DFT results

| compound | symmetry | system | functional | remark | result |
|---|---|---|---|---|---|
| cubic Ba$_2$NbMoO$_6$ | Fm$\bar{3}$m | - | AM05 | not the ground state | electronic density of states near the Fermi level (within about 0.2 eV) 0.365 states/eV per atom; maximum atom-resolved spin moment 0.000 μ_B |
| monoclinic cerium(III) vanadium(III) oxide (CeVO$_3$) | P2$_1$/c | - | r²SCAN+U | without LO-TO splitting | highest Γ-point phonon frequency 676 cm^-1 |
| silicon (Si) | - | antimony–vacancy pair | r²SCAN | - | donor level (1+/0) above E$_v$ 0.03 eV; acceptor level (0/1-) above E$_v$ 0.51 eV; double acceptor level (1-/2-) above E$_v$ 0.88 eV |
| orthorhombic InAlPSb | Pmm2 | - | HSE | - | volume per atom 27.1 Å3/atom |
| rhombohedral antimony telluride | - | - | revPBE | it relaxed far from the starting structure; from a calculation that gave no moduli | elastic tensor component C$_{11}$ 40.9 GPa; elastic tensor component C$_{12}$ 9.1 GPa; elastic tensor component C$_{13}$ 0.0 GPa; elastic tensor component C$_{33}$ 0.2 GPa; elastic tensor component C$_{44}$ 0.0 GPa; elastic tensor component C$_{66}$ 15.9 GPa |
| monoclinic HgZnCdSe$_3$ | Cc | - | BEEF-vdW | - | volume per atom 28.6 Å3/atom |
| orthorhombic Sr$_2$ZnAs$_2$ | Cmc2$_1$ | - | r²SCAN+rVV10 | - | average Sr Bader charge 1.41 e; average Zn Bader charge 0.35 e; average As Bader charge -1.58 e |
| PtIn5 | I4/mcm | - | r²SCAN | - | heat of formation -0.27 eV atom⁻¹ |
| tetragonal ZnGa$_8$Al$_2$ | P4/mmm | neutral aluminum monovacancy, 33-atom host supercell, chemical potentials taken from the elemental phases | PET-MAD-S 1.6 (machine-learned potential) | - | formation energy -0.12 eV |
| cubic PdPtAl$_2$ | Fm$\bar{3}$m | - | r²SCAN | - | real permittivity ε′ at 633 nm -7.2; imaginary part of the relative permittivity at 633 nm 2.4 |
| MnRu2 | C2/m | - | r²SCAN | - | partial DOS of Mn 3d states at E$_F$ per eV and Mn atom 0.48; partial DOS of Ru 4d states at E$_F$ per eV and Ru atom 0.76 |
| monoclinic CaLaRu$_2$Si$_4$ | Pm | - | r²SCAN | - | heat of formation -0.78 eV atom⁻¹ |
| trigonal BaSnV$_2$O$_8$ | P$\bar{3}$ | - | r²SCAN | - | modulus of elasticity in shear 28.9 GPa; Young's modulus of elasticity 65.3 GPa; Poisson's ratio 0.13; density 4.33 g/cm^3; modulus of hydrostatic compression 25.2 GPa; universal anisotropic index 1.3 |
| orthorhombic RuSbAs | Pmn2$_1$ | (100) facet, outermost layer half a layer of RuSbAs, subsurface RuSbAs, from the bulk band edges | r²SCAN | - | surface electron affinity χ 4.36 eV |
| Co3PtTe8 | C2/m | - | r²SCAN+rVV10 | - | interband imaginary permittivity ε″ at 0.5 eV 23; interband imaginary permittivity ε″ at 0.75 eV 23; interband imaginary permittivity ε″ at 1 eV 23; interband imaginary permittivity ε″ at 1.25 eV 26; interband imaginary permittivity ε″ at 1.5 eV 21; interband imaginary permittivity ε″ at 2 eV 21 |
| triclinic W$_3$FeS$_4$ | P$\bar{1}$ | - | HSE12s | - | theoretical energy band gap 1.10 eV |
| tetragonal La$_3$In$_4$Si | I4/mcm | - | r²SCAN | - | average La Bader charge 1.38 e; average In Bader charge -0.69 e; average Si Bader charge -1.40 e |
| tetragonal Ca$_2$Ge$_7$O$_{16}$ | P$\bar{4}$b2 | substitutional vanadium impurity at the germanium site, 4g site at (0.37, 0.87, 0) | r²SCAN with HSE06 band edges | - | donor level (1+/0) above E$_v$ 2.33 eV; donor level (1+/0) below E$_c$ 2.73 eV; acceptor level (0/1-) above E$_v$ 3.85 eV; acceptor level (0/1-) below E$_c$ 1.20 eV |
| cubic Ca$_2$ZnGa | Fm$\bar{3}$m | keeping the Ca$_2$AuGa lattice | WC | - | electronic density of states near the Fermi level (within about 0.2 eV) 0.544 states/eV per atom; Fermi-surface average of v$_F$ 6.886 10⁵ m/s |
| monoclinic Cu$_{10}$Mn$_3$S$_8$ | Cc | - | r²SCAN | the magnetic order is undecided | magnetic moment per atom 0.00 μ_B/atom |
| V$_2$ZnC MAX phase | - | - | r²SCAN | - | absorption cross section per unit volume of a small sphere in water from 400 to 700 nm 13 μm²/μm³; absorption cross section per unit volume of a small sphere in water from 700 to 1350 nm 4.7 μm²/μm³ |
| rhombohedral Ba$_4$SSe$_3$ | R$\bar{3}$m | - | TASK | - | electron effective mass m* 0.44 m0 |
| tetragonal Zr$_3$Rh$_2$Au | P4/mmm | - | r²SCAN | - | interband imaginary permittivity ε″ at 0.5 eV 112; interband imaginary permittivity ε″ at 0.75 eV 68; interband imaginary permittivity ε″ at 1 eV 39; interband imaginary permittivity ε″ at 1.25 eV 24; interband imaginary permittivity ε″ at 1.5 eV 15; interband imaginary permittivity ε″ at 2 eV 9.0 |
| cubic MgPt$_7$ | Fm$\bar{3}$m | - | r²SCAN | - | elastic stiffness C11 316 GPa; elastic stiffness C12 204 GPa; elastic stiffness C44 87.1 GPa |